DFT results

HSE06 hybrid DFT predicts that YIn2GaS6 (space group C2/c) has a calculated minimum direct energy gap of 2.78 eV and a calculated Eg (with SOC) of 2.75 eV.
HSE06 hybrid DFT predicts that InScNa₂S₄ (space group P2/m) has a calculated minimum direct energy gap of 2.68 eV and a calculated Eg (with SOC) of 2.32 eV.